Calculated properties

## antifluorite dilithium telluride [Fm-3m, #225], at 1.5 gigapascals
DFT-PBE results
calculated minimum direct band gap: 3.458 eV

## C7NbTa6 [Immm, #71], (001) in-plane biaxial strain of -0.5%
DFT-r2SCAN results
longest center-to-vertex distance in the C coordination polyhedron: 2.246 Å
out-of-plane strain normal to (001): 0.291 %